Computed values

Formula & Space group & Functional & Result \\
\hline
NiAl$_{4}$Ga intermetallic & P4/mmm, tetragonal & DFT (LDA) & cell volume 96.52 Å³; number of formula units Z 1 \\
Rb2AuCuTe2 & C2/m & DFT-HSE06 & volume of the conventional unit cell 488.1 Å³; number of atoms in the cell 12; volume per atom 40.68 Å³ \\
Mg4Ag2Au4InHg & P2/m & DFT-PBEsol & cell volume (Z = 1) 215.2 Å³ \\
rubidium copper titanium nitride (RbCuTiN$_{2}$) & P-4m2, tetragonal & MACE-MPA-0 (machine-learned potential) & volume of the conventional unit cell (Z = 1) 85.66 Å³ \\
PCl$_{13}$ & I-4, tetragonal & r2SCAN+D4 & cell volume (Z = 2) 846.7 Å³ \\
scandium indium nitride (Sc$_{5}$In$_{2}$N$_{7}$) & C2/m, monoclinic & PET-OMAD-S (machine-learned potential) & conventional cell volume 323.4 Å³; number of atoms in the cell 28 \\
tin vanadium germanide (SnV$_{3}$Ge$_{4}$) & P-43m, cubic & MACE-MPA-0 (machine-learned potential) & volume of the unit cell (8 atoms) 193.3 Å³; volume per atom 24.17 Å³ \\
francium potassium mercury antimonide (FrK$_{2}$Hg$_{3}$Sb$_{2}$) & R-3m, rhombohedral & DFT-PBEsol & volume of the unit cell (hexagonal axes) 792.6 Å³; number of formula units Z 3 \\
lanthanum silicide (LaSi$_{6}$) & Cmcm, orthorhombic & PET-OMat-S (machine-learned potential) & volume of the unit cell 524.8 Å³; number of formula units Z 4 \\
actinium magnesium iron hydride (AcMg$_{2}$FeH$_{8}$) & P-3m1, trigonal & DFT-r2SCAN & unit cell volume (12 atoms) 115.3 Å³ \\
WSCl$_{4}$ & P-1, triclinic & r2SCAN+rVV10 & volume of the conventional unit cell (Z = 2) 305.9 Å³; volume per atom 25.49 Å³ \\
Hf2GeSiO8 & C2/m & SevenNet-l3i5 (machine-learned potential) & volume of the conventional unit cell 258.2 Å³; number of formula units Z 2 \\
technetium platinum oxide (TcPt$_{3}$O$_{6}$) & Cmmm, orthorhombic & DFT-PBEsol & cell volume 223.3 Å³; number of atoms in the cell 20 \\
cadmium beryllium selenide (CdBe$_{5}$Se$_{6}$) & R3, rhombohedral & DFT-HSE06 & unit cell volume (hexagonal axes, 36 atoms) 675.0 Å³ \\
hafnium vanadium nitride (Hf$_{3}$V$_{2}$N$_{5}$) & R-3m, rhombohedral & MACE-MPA-0 (machine-learned potential) & volume of the unit cell (hexagonal axes) 315.8 Å³; number of atoms in the cell 30 \\
lead tin sulfide (Pb$_{2}$SnS$_{3}$) & Immm, orthorhombic & DFT-r2SCAN & unit cell volume 311.7 Å³; number of formula units Z 2 \\
hexagonal HgO & - & vdW-DF-cx & unit-cell volume (Z = 3) 98.94 Å³; volume per atom 16.49 Å³ \\
Sc$_{2}$(CN$_{2}$)$_{3}$ & R-3c, rhombohedral & DFT-HSE06 & conventional cell volume (hexagonal axes, Z = 6) 894.3 Å³; volume per atom 13.55 Å³ \\
C$_{6}$H$_{4}$F$_{2}$ & P2$_{1}$/c, monoclinic & r2SCAN+rVV10 & unit-cell volume (Z = 2) 236.2 Å³ \\
zirconium aluminum sulfide (Zr$_{6}$AlS$_{2}$) & Pnnm, orthorhombic & DFT-r2SCAN & volume of the conventional unit cell 708.8 Å³; number of formula units Z 4 \\
Al$_{3}$As$_{2}$Sb & Imm2, orthorhombic & PET-OMAD-S (machine-learned potential) & unit cell volume 297.7 Å³; number of atoms in the cell 12 \\
ZrSiS & P4/nmm, tetragonal & DFT-PBE & volume of the unit cell (Z = 2) 102.9 Å³ \\
CdS$_{2}$O$_{7}$ & P-1, triclinic & DFT-r2SCAN & volume of the conventional unit cell 295.4 Å³; number of formula units Z 2 \\
nickel titanium niobium nitride (NiTi$_{2}$NbN$_{5}$) & R3m, rhombohedral & DFT-r2SCAN & conventional cell volume (hexagonal axes, 27 atoms) 286.7 Å³; volume per atom 10.62 Å³ \\